First-principles data

## tetragonal BaSrB4C4 in P4/m, no. 83
r²SCAN results
unit cell volume: 126.6 Å³
number of atoms in the cell: 10

## Zr3Cu2AuAl3 in P-62m
r²SCAN results
unit cell volume: 155.0 Å³
number of formula units Z: 1

## monoclinic ordered LiBr0.5I0.5 in Cm, no. 8
PET-OMat-S+D3(BJ) (machine-learned potential) results
unit cell volume: 434.0 Å³
number of atoms in the cell: 16

## CaLaPTe in R3m
HSE06+D3 results
volume of the unit cell (hexagonal axes, 12 atoms): 340.1 Å³